{"compound": "CrTiTaO6", "space_group": "P-31c", "method": "r2SCAN+U", "principal component of the electric field gradient at the oxygen site [×10²¹ V/m²]": 4.89, "η_Q(O)": 0.58, "magnitude of e²qQ/h at the O site [MHz]": 3.03, "maximum oxygen nuclear quadrupole resonance (NQR) frequency [MHz]": 0.859}